| crystal | symmetry | case | theory | remark | result |
|---|---|---|---|---|---|
| MoSeS | P-3m1, #164 | fluorine substituting for sulfur (FS) | r2SCAN+rVV10 with HSE06 band edges | - | unpaired electrons (charge +1) 0.00; unpaired electrons (charge 0) 1 |
| HfSnSi2O7 | C2 | Si on Hf's site | r2SCAN with HSE06 band edges | further charges may be stable | unpaired electrons (charge +4) 0.00; unpaired electrons (charge +1) 1; unpaired electrons (charge 0) 0.00 |
| SrTeO4 | Pbcn, #60 | lithium substituting for strontium (LiSr) | r2SCAN with HSE06 band edges | - | unpaired electrons (charge +2) 1; unpaired electrons (charge +1) 0.00; unpaired electrons (charge 0) 1; unpaired electrons (charge -1) 0.00 |
| bismuth tantalum oxide BiTa7O19 | P-6c2, #188 | vacancy on the oxygen sublattice (VO), 4h site at (1/3, 2/3, 0.17) | r2SCAN with HSE06 band edges | further charges may be stable | unpaired electrons (charge +2) 0.00; unpaired electrons (charge +1) 1; unpaired electrons (charge 0) 0.00 |
| Li4CaB10O16(OH)4 | Pnc2, #30 | beryllium substituting for boron (BeB), 4c site (0.18, 0.23, 0.75) | r2SCAN with HSE06 band edges | - | unpaired electrons (charge 0) 1; unpaired electrons (charge -1) 0.00 |
| gamma-Si3N4 | Fd-3m | C on N's site | r2SCAN with HSE06 band edges | - | unpaired electrons (charge +3) 0.00; unpaired electrons (charge +1) 2; unpaired electrons (charge 0) 1; unpaired electrons (charge -1) 0.00 |
| Te2O5 | P2_1, #4 | vacancy on the oxygen sublattice (VO), 2a (0.17, 0.58, 0.79) | r2SCAN with HSE06 band edges | further charges may be stable | unpaired electrons (charge +2) 0.00; unpaired electrons (charge 0) 0.00; unpaired electrons (charge -1) 1; unpaired electrons (charge -2) 0.00 |
| barium yttrium oxide Ba3Y2O6 | I4/mmm, #139 | potassium substituting for barium (KBa), crystallographic site 4e, x/a = 0, y/b = 0, z/c = 0.18 | r2SCAN with HSE06 band edges | - | unpaired electrons (charge +1) 0.00; unpaired electrons (charge 0) 1; unpaired electrons (charge -1) 0.00 |
| NbFeSb | F-43m | Nb vacancy | r2SCAN with HSE06 band edges | - | unpaired electrons (charge 0) 1; unpaired electrons (charge -1) 2; unpaired electrons (charge -2) 3; unpaired electrons (charge -3) 2 |
| La3Ga5SnO14 | P321 | Cr on Sn's site | r2SCAN with HSE06 band edges | By its imaginary polar vibration the perfect crystal would distort at 0 K, and these numbers are for the undistorted form | unpaired electrons (charge +2) 0.00; unpaired electrons (charge +1) 1; unpaired electrons (charge 0) 2; unpaired electrons (charge -1) 3 |
| indium aluminum nitride In2AlN3 | Cmc2_1, #36 | vacancy on the nitrogen sublattice (VN), site 8b, x/a = 0.15, y/b = 0.18, z/c = 0.6 | r2SCAN with HSE06 band edges | - | unpaired electrons (charge +3) 0.00; unpaired electrons (charge +2) 1; unpaired electrons (charge +1) 0.00 |
| calcium tin oxide Ca6SnO8 | Fm-3m, #225 | antisite calcium on the tin sublattice (CaSn) | r2SCAN with HSE06 band edges | further charges may be stable | unpaired electrons (charge -1) 1; unpaired electrons (charge -2) 0.00 |
| Mg2Cd3TeS4 | I-4m2, #119 | iron substituting for magnesium (FeMg) | r2SCAN+rVV10 with HSE06 band edges | - | unpaired electrons (charge +1) 5; unpaired electrons (charge 0) 4 |
| Sc6TeO12 | R-3 | N on O's site, site 18f at 0.03 0.19 0.88 | r2SCAN with HSE06 band edges | further charges may be stable | unpaired electrons (charge +2) 1; unpaired electrons (charge 0) 1; unpaired electrons (charge -1) 0.00 |
| strontium molybdenum oxide Sr3MoO6 | P2_1/c, #14 | lanthanum substituting for strontium (LaSr), 2a (0, 0, 0) | r2SCAN with HSE06 band edges | further charges may be stable; Its formation energy is below zero at every Fermi level, so either the crystal takes up this defect in bulk, or a competing phase that would limit it isn't listed | unpaired electrons (charge +1) 0.00; unpaired electrons (charge 0) 1 |
| UO2Cl2 | Pnma, #62 | nitrogen substituting for oxygen (NO), 4c site (0.33, 0.25, 0.29) | r2SCAN with HSE06 band edges | further charges may be stable | unpaired electrons (charge +3) 0.00; unpaired electrons (charge +2) 1; unpaired electrons (charge 0) 1; unpaired electrons (charge -1) 0.00 |
| AgSbF6 | Ia-3, #206 | native fluorine interstitial (F_i) | r2SCAN with HSE06 band edges | further charges may be stable; From another starting structure this defect rearranged the whole cell, so a lower form exists, its energies are upper limits, and its levels may be wrong | unpaired electrons (charge 0) 1; unpaired electrons (charge -1) 0.00 |
| wurtz-stannite AgCd2GaS4 | - | antisite silver on the cadmium sublattice (AgCd) | r2SCAN with HSE06 band edges | - | unpaired electrons (charge 0) 1; unpaired electrons (charge -1) 0.00 |
| Mg2GeS4 | Pnma, #62 | antisite magnesium on the germanium sublattice (MgGe) | r2SCAN with HSE06 band edges | further charges may be stable | unpaired electrons (charge +2) 0.00; unpaired electrons (charge -1) 1; unpaired electrons (charge -2) 0.00 |
| Sr3Ta6Si4O26 | P-62m, #189 | vacancy on the silicon sublattice (VSi) | r2SCAN with HSE06 band edges | - | unpaired electrons (charge +3) 1; unpaired electrons (charge +2) 0.00; unpaired electrons (charge 0) 0.00; unpaired electrons (charge -2) 0.00; unpaired electrons (charge -3) 1 |
| indium gallium fluoride In2GaF5 | C2/c, #15 | tin substituting for indium (SnIn) | r2SCAN+rVV10 with HSE06 band edges | further charges may be stable | unpaired electrons (charge +1) 0.00; unpaired electrons (charge 0) 1 |
| zinc molybdenum oxide Zn3Mo2O9 | P2_1/m, #11 | aluminum substituting for zinc (AlZn), 2a (0, 0, 0) | r2SCAN with HSE06 band edges | further charges may be stable | unpaired electrons (charge +1) 0.00; unpaired electrons (charge 0) 1 |
| C16H6O8Pb2 | C2/m, #12 | vacancy on the oxygen sublattice (VO), Wyckoff 8j, x = 0.12, y = 0.13, z = 0.33 | r2SCAN+rVV10 with HSE06 band edges | - | unpaired electrons (charge +2) 0.00; unpaired electrons (charge +1) 1; unpaired electrons (charge 0) 0.00; unpaired electrons (charge -1) 1 |
| orthorhombic ZnGeN2 | Pna2_1, #33 | antisite nitrogen on the germanium sublattice (NGe) | r2SCAN with HSE06 band edges | - | unpaired electrons (charge +1) 0.00; unpaired electrons (charge 0) 1; unpaired electrons (charge -1) 0.00 |